Simulation summary

[r²SCAN] LiVO3 (space group P2_1/c): unit cell volume (40 atoms) = 466.4 Å³